First-principles data

We ran r2SCAN+rVV10 on ZnGa2Te3S (space group P1, no. 1) (T = 600 K) and found that its lattice thermal conductivity within one 100 nm grain (a) is 1.9 W/(m K), its lattice thermal conductivity within one 100 nm grain (b) is 1.9 W/(m K) and its lattice thermal conductivity within one 100 nm grain (c) is 2.2 W/(m K).
We ran r2SCAN meta-GGA on SrMg5P4 (space group P-3m1, no. 164) and found that its hole mass (harmonic mean over directions) is 0.363 m_e, its shear modulus (Hill average) is 35.07 GPa, its Young's modulus (Hill average) is 88.65 GPa, its elastic constant C11 is 116.7 GPa and its elastic constant C12 is 51.04 GPa.
We ran r2SCAN+U on K3CuO2 (space group Ibam) and found that its volume is 19.7 Å³ per atom.
When the complex formed by a Si substitutional on Hf and an Al substitutional on Hf in ferroelectric orthorhombic hafnium dioxide is calculated with HSE06 hybrid DFT (remark: the host may rearrange around Al_Hf–Si_Hf(+2); the host may rearrange around Al_Hf(+1)), the binding energy (positive if they attract) (Al_Hf(+1) + Si_Hf(+1) → Al_Hf–Si_Hf(+2)) is 0.72 eV.
When S substituting for O (site 4 of 7) in Na2ZrGe2O7 (space group P-1) (1 in 14) is calculated with r2SCAN+rVV10 (remark: doubtful: it includes the strain energy of another functional's geometry), the substitution energy is 2.60 eV.
When YPt2Al4 (space group Pnma, no. 62) is calculated with r2SCAN meta-GGA, the volume is 17.3 Å³ per atom.
We ran r2SCAN meta-GGA on SrPd2Cu3 (space group P6/mmm, no. 191) and found that its states at the Fermi level per eV per atom of its element (Sr 4d) is 0.25, its states at the Fermi level per eV per atom of its element (Pd 4d) is 0.16 and its states at the Fermi level per eV per atom of its element (Cu 3d) is 0.088.
When Sn3O5Te (space group P21/m) is calculated with r2SCAN+rVV10, the formation energy is -1.61 eV per atom.
We ran r2SCAN+rVV10 on Al5Se8 (space group F-43m) and found that its bulk modulus is 61 GPa.
We ran HSE06 with spin–orbit coupling on holes in MgPTe3 (space group C2/m, no. 12) and found that its highest power factor over relaxation time (300 K) is 13 ×10¹⁰ W/(m K² s), its highest power factor over relaxation time (600 K) is 26 ×10¹⁰ W/(m K² s) and its highest power factor over relaxation time (900 K) is 32 ×10¹⁰ W/(m K² s).
We ran r2SCAN meta-GGA on ZrCuGa2 (space group P4/mmm, no. 123) and found that its formation energy is -0.47 eV per atom.
When La2ScRhPd2Sn3 (space group Amm2, no. 38) is calculated with r2SCAN meta-GGA, the quadrupole coupling size (Pd) is 270 MHz and the highest NQR line (Pd) is 80.8 MHz.
We ran HSE06 with spin–orbit coupling on In0.125Ga0.875N/Al0.375Ga0.625N on In0.3125Al0.6875N(0001) (remark: this method failed a lab check: barrier for holes) and found that its hole barrier from the first layer into the second is 0.199 eV.
We ran r2SCAN+D3(BJ)-ATM on a neutral Se vacancy (next to 1 Y) in CaYSe2F (space group P4/nmm, no. 129) (30-atom supercell) and found that its calculated widest gap near the Fermi level is 0.366 eV and its calculated gap between filled and empty levels is 0.000 eV.
We ran EAM (force field) on Pt2PdFe9 (space group P4/mmm, no. 123) and found that its volume is 12.2 Å³ per atom.
When Cd3ZnO4 (space group Cmmm) is calculated with HSE06 with spin–orbit coupling, the undoped conductivity over relaxation time (a, 600 K) is 0.00093 ×10¹⁸ per Ω m s, the undoped conductivity over relaxation time (a, 900 K) is 0.036 ×10¹⁸ per Ω m s, the undoped conductivity over relaxation time (b, 600 K) is 0.0011 ×10¹⁸ per Ω m s, the undoped conductivity over relaxation time (b, 900 K) is 0.041 ×10¹⁸ per Ω m s, the undoped conductivity over relaxation time (c, 600 K) is 0.00092 ×10¹⁸ per Ω m s and the undoped conductivity over relaxation time (c, 900 K) is 0.036 ×10¹⁸ per Ω m s.
When Fm-3m ZrC(100) on P6/mmm Li3N(10-10) is calculated with r2SCAN+rVV10 (remark: this method failed a lab check: work of separation), the work of separation is 1.05 J/m².
We ran r2SCAN shifted to the HSE06 gap on AgAsOF4 (space group P21/c) and found that its refractive index at 589 nm (at 36° from a) is 1.61, its refractive index at 589 nm (along b) is 1.63 and its refractive index at 589 nm (at 24° from c) is 1.63.
We ran r2SCAN+U on FeSb3(PO4)6 (space group R3, no. 146) and found that its electron density of states mass is 20 m_e, its effective density of conduction states at 300 K is 2.3e+21 per cm³, its distance to the next conduction band of its spin is 0.01 eV, its distance to the conduction bottom of the other spin is 0.21 eV, its hole mass is 23 m_e and its hole density of states mass is 11 m_e.
We ran derived from HSE06, and from the study of a defect (r2SCAN, against HSE06's band edges, with one trapped carrier's self-interaction removed) on a Be substitutional on Al in Sr12Al14O32Te (space group I-4, no. 82) and found that its distance of the dopant's acceptor level from the nearer band edge is 1.17 eV.
We ran DD-RSH-CAM on a Se vacancy in beta-germanium(IV) selenide (reduced coordinates (0.17, 0.02, 0.19), position 4e) (remark: further charges may be stable) and found that its zero phonon line (hole capture at charge -1) is 2.60 eV, its relaxation energy (hole capture at charge -1) is 0.73 eV, its mean phonon energy (hole capture at charge -1) is 17 meV, its lower bound on the Huang Rhys factor (hole capture at charge -1) is 44.2, its classical barrier to nonradiative capture (hole capture at charge -1) is 1.19 eV and its emission peak if radiative (hole capture at charge -1) is 1.87 eV.
We ran r2SCAN+U on NaFeGe2O6 (space group C2/c) and found that its energy above hull is 0.0 meV/atom and its density is 4.52 g/cm³.
We ran r2SCAN meta-GGA on the complex formed by a B substitutional on Ga and a B substitutional on Ga in wurtzite gallium(III) nitride and found that its lowest energy found relative to the nearest pair (charge 0, 4.5 Å apart) is -0.28 eV.
We ran r2SCAN+rVV10 on Sr2Sn2Bi (space group Cmmm, no. 65) and found that its mean Bader charge (Sr) is 1.36 e, its mean Bader charge (Sn) is -0.83 e and its mean Bader charge (Bi) is -1.07 e.